Simulation summary

We ran DFT-r2SCAN on HfPt in #11 and found that its volume of the unit cell (Z = 2) is 74.62 Å³.

We ran r2SCAN+rVV10 on Se₃Te₄Y₈Zn in #166 and found that its unit cell volume (hexagonal axes) is 1275 Å³ and its number of formula units Z is 3.

When InSbSn₃ in #12 is calculated with r2SCAN+rVV10, the unit cell volume is 700.8 Å³ and the number of formula units Z is 4.

We ran DFT-r2SCAN on InPt in #221 and found that its unit cell volume is 35.37 Å³, its number of atoms in the cell is 2 and its volume per atom is 17.69 Å³.

We ran r2SCAN+SOC on IrZr₂ in #140 and found that its unit cell volume (Z = 4) is 244.3 Å³.

When MgNNa in #129 is calculated with DFT-r2SCAN, the unit cell volume is 81.24 Å³, the number of formula units Z is 2 and the volume per atom is 13.54 Å³.

We ran DFT-PBEsol on Cd₂MnN₄P in #42 and found that its unit cell volume is 391.4 Å³ and its number of formula units Z is 4.

When AsGaIn₂Sb₂ in #156 is calculated with DFT (LDA), the cell volume (Z = 1) is 177.7 Å³.

When delta-O₃W is calculated with DFT-r2SCAN, the conventional cell volume is 428.2 Å³ and the number of atoms in the cell is 32.

When BaO₃Ta in #221 is calculated with SevenNet-0 (machine-learned potential), the cell volume V (Z = 1) is 70.89 Å³.

When La4As2SSe2 in C2/m is calculated with DFT-PBEsol, the cell volume V (18 atoms) is 488.9 Å³.

We ran r2SCAN-L on AlO in Imm2 and found that its unit cell volume (Z = 4) is 116.0 Å³.

When AgCl₇Rb₂ in #12 is calculated with DFT-HSE06, the cell volume (Z = 2) is 651.5 Å³ and the volume per atom is 32.57 Å³.

When zuktamrurite (FeP₂) is calculated with DFT-PBE, the volume of the unit cell (6 atoms) is 76.15 Å³.

We ran DFT-PBEsol on NaNb₂O₆Rb in #99 and found that its cell volume is 128.7 Å³ and its number of formula units Z is 1.

We ran r2SCANh on Ba₂HN in #164 and found that its cell volume (4 atoms) is 92.12 Å³ and its volume per atom is 23.03 Å³.

We ran DFT-PBEsol on CoLi₂O₂Se₂Sr₂ in #139 and found that its unit cell volume is 299.6 Å³ and its number of atoms in the cell is 18.

We ran OFR2 on MgTe₂Zn in #31 and found that its volume of the unit cell is 242.3 Å³ and its number of formula units Z is 2.

When Mn₂NNi in #194 is calculated with DFT-r2SCAN, the unit cell volume is 86.48 Å³ and the number of formula units Z is 2.

We ran DFT (LDA) on Br₂FNa in #123 and found that its unit cell volume is 87.30 Å³ and its number of atoms in the cell is 4.

We ran PBE+U on Fe₃Mn₂O₁₈V₄ in #2 and found that its unit cell volume is 316.4 Å³ and its number of formula units Z is 1.

We ran DFT-HSE06 on KAlP2 in P212121 and found that its unit cell volume is 404.2 Å³ and its number of formula units Z is 4.

When CaGePRh₂ in #107 is calculated with optB88-vdW, the cell volume V (Z = 2) is 170.9 Å³.

We ran DFT-r2SCAN on AgAsLa in #187 and found that its conventional cell volume is 72.30 Å³ and its number of formula units Z is 1.